Task: estimate the CHGNet 0.3.0+D3(BJ) (machine-learned potential) result for Cs2PdI6 (space group I4/mmm).
Answer: cell volume (Z = 2) 698.9 Å³

Q: What does r2SCAN0 give for CdHg2ZnTe4 (space group P3m1)?
A: The cell volume V is 264.7 Å³ and the number of atoms in the cell is 8.

Task: estimate the r2SCAN+rVV10 result for CH4BaN6O4 (space group P-1).
Answer: unit cell volume 331.5 Å³ and number of atoms in the cell 32

Task: estimate the MACE-MPA-0 (machine-learned potential) result for GaAl2SbAs2 (space group #1).
Answer: unit cell volume 304.7 Å³ and number of atoms in the cell 12

Task: estimate the SevenNet-l3i5 (machine-learned potential) result for antiperovskite Ca3SnO (space group Pm-3m).
Answer: volume of the conventional unit cell 114.1 Å³ and number of formula units Z 1

Q: What does DFT (r2SCAN) give for NaAuSe2 (sodium gold selenide) (space group #12)?
A: The unit cell volume (8 atoms) is 208.4 Å³ and the volume per atom is 26.04 Å³.

Q: What does hybrid DFT (HSE06) give for intermetallic CaYRh2 (space group #65)?
A: The unit cell volume is 159.2 Å³, the number of formula units Z is 2 and the volume per atom is 19.89 Å³.

Task: estimate the DFT (PBEsol) result for intermetallic Sc4Mn5RuSn2 (space group #12).
Answer: conventional cell volume 372.3 Å³, number of atoms in the cell 24 and volume per atom 15.51 Å³

Q: What does hybrid DFT (HSE06) give for BaIn2O4 (barium indium oxide) (space group #11)?
A: The cell volume V is 219.1 Å³ and the number of atoms in the cell is 14.

Task: estimate the DFT (r2SCAN) result for HfZrTi2Ge2 (hafnium zirconium titanium germanide) (space group #42).
Answer: cell volume V 428.4 Å³, number of atoms in the cell 24 and volume per atom 17.85 Å³

Q: What does rigid-ion Morse (force field) give for TiGeO4 (space group #65)?
A: The conventional cell volume is 119.1 Å³ and the number of atoms in the cell is 12.

Task: estimate the MACE-MPA-0+D3(BJ) (machine-learned potential) result for tetragonal perovskite TiPbO3.
Answer: unit cell volume 66.82 Å³ and number of formula units Z 1

Q: What does DFT (r2SCAN) give for ZnAl2Se4 (zinc aluminum selenide) (space group #111)?
A: The cell volume V (7 atoms) is 167.2 Å³ and the volume per atom is 23.89 Å³.

Q: What does DFT (PBEsol) give for Y4Sb3P (space group #221)?
A: The unit cell volume is 216.6 Å³ and the number of formula units Z is 1.

Q: What does DFT (r2SCAN) give for NiHoO3 perovskite (space group #62)?
A: The unit cell volume (Z = 4) is 207.2 Å³ and the volume per atom is 10.36 Å³.

Task: estimate the r2SCAN+rVV10 result for Ir2AsO5 (space group #10).
Answer: conventional cell volume 192.3 Å³ and number of atoms in the cell 16

Task: estimate the r2SCAN+rVV10 result for NaCl-type TlBr.
Answer: unit cell volume (8 atoms) 287.8 Å³

Q: What does DFT (r2SCAN) give for Sc3InS6 (scandium indium sulfide) (space group #146)?
A: The unit cell volume (hexagonal axes) is 643.8 Å³ and the number of formula units Z is 3.

Q: What does r2SCAN+rVV10 give for NaH2BCO5 (space group #4)?
A: The unit cell volume (Z = 2) is 184.8 Å³ and the volume per atom is 9.240 Å³.

Task: estimate the PET-MAD-S 1.6 (machine-learned potential) result for Al3InP2As2 (space group #160).
Answer: unit-cell volume (hexagonal axes) 1103 Å³ and number of formula units Z 6

Q: What does DFT (PBEsol) give for RhSi (rhodium silicide) (space group #14)?
A: The cell volume V is 105.3 Å³, the number of atoms in the cell is 8 and the volume per atom is 13.16 Å³.

Q: What does DFT (r2SCAN) give for Ra4LaIr3O12 (radium lanthanum iridium oxide) (space group #12)?
A: The volume of the conventional unit cell is 633.6 Å³ and the number of formula units Z is 2.

Q: What does PET-OMat-S (machine-learned potential) give for Pb4GeS2Se3 (space group #166)?
A: The unit cell volume (hexagonal axes) is 819.6 Å³ and the number of atoms in the cell is 30.

Q: What does DFT (PBEsol) give for PdCu2 (space group I4/mmm)?
A: The conventional cell volume is 74.59 Å³, the number of formula units Z is 2 and the volume per atom is 12.43 Å³.